Simulation summary

r2SCAN predicts that triclinic Mg2AsP7 (P1) (+2% biaxial strain in (001), no Poisson relaxation) has a strain energy Es of 6.665 meV/atom and a half-trace of the in-plane stress tensor (compression negative) of 2.527 GPa. r2SCAN+rVV10 shifted to the HSE06 gap predicts that BaAgP (P213) has an α at 589 nm (direct transitions only) of 30 per μm and a theoretical maximum power conversion efficiency of a 0.5 μm thick solar cell from direct absorption of 22.3 %. r2SCAN predicts that orthorhombic Pd2Zr3LiN (Pmma) has a theoretical density of 7.20 g/cc, a formation energy ΔEcp relative to the most competing phases of 146 meV/atom, a cohesive energy of 5.34 eV per atom and a N(EF) of 0.73 per eV per atom. r2SCAN+U shifted to the HSE06 gap gives NiIn2TiO6 (R3) a real part of the refractive index at 589 nm with the electric field perpendicular to c of 2.23 and a refractive index n in the crystallographic c direction at λ = 589 nm of 2.16. r2SCAN predicts that tetragonal Ga2Pd4MgY (P4/mmm) has a width of the energy range where the principal components of Re ε differ in sign of 0.00 eV and an average interband ε₂ between 800 and 2500 nm of 17. r2SCAN+rVV10 gives orthorhombic CdNdCsTe3 (Cmcm) (300 K) a median group speed of heat-carrying modes in the direction of best heat conduction of 1.2 km s⁻¹ and a τ_median of heat carriers along the axis of largest κ of 12 ps. r2SCAN+U shifted to the HSE06 gap predicts that ZnNiFeO(PO4)2 (Pnma) has a calculated blueshift of the absorption onset from the bandgap of 0.00 eV, a lowest photon energy with direct absorption coefficient α_dir ≥ 10 μm⁻¹ of 1.07 eV, an α at 589 nm (direct transitions only) of 8.7 per μm and a theoretical maximum power conversion efficiency of a 0.5 μm thick solar cell from direct absorption of 32.0 %. r2SCAN gives orthorhombic AlGa6Mg3 (Immm) an average Bader volume of Mg of 7.0 Å³, an average Bader volume of Ga of 24.5 Å³ and an average Bader volume of Al of 16.8 Å³. r2SCAN predicts that monoclinic TiHf5C6 (C2/m) has a bare conduction-electron plasma energy Ep of 3.65 eV, an energy of the lowest plasmon mode of 16.54 eV, a solar absorptance of an opaque sample of 51 %, a luminous transmittance of a 10 nm thick film of 32 %, a width of the energy range where the principal components of Re ε differ in sign of 0.00 eV and an average interband ε₂ between 800 and 2500 nm of 25. r2SCAN+rVV10 gives the (131) surface of Sn5Se6 (C2/m) (ending in Sn5Se6 over Sn5Se6) a vacuum work function of 4.70 eV. r2SCAN+rVV10 predicts that the (116) surface of LiGa2SbSe2 (I-4m2) has a surface ionization potential (IP) of 5.45 eV. r2SCAN predicts that TbScGe2O7 (C2) has an average volume per atom of 13.1 Å³ per atom. SevenNet-0 (machine-learned potential) gives a Ge_Ga center in rhombohedral Ga2Fe3 (R-3m) (substituted fraction x = 1/14) a substitution energy of 0.00 eV. SG4 predicts that tetragonal Al2Au5Y (I4/mmm) (in the YPd5Al2 lattice) has a calculated band gap of 0.00 eV. r2SCAN+SOC gives NbNi12Al3 (P4/mmm) a spin part of the magnetisation of 0.11 T. r2SCAN predicts that hexagonal Al3Ga2PtSc3 (P-62m) has a C11 of 202 GPa, a C12 of 49.5 GPa, a C13 of 70.3 GPa, a C33 of 210 GPa and a C44 of 99.4 GPa.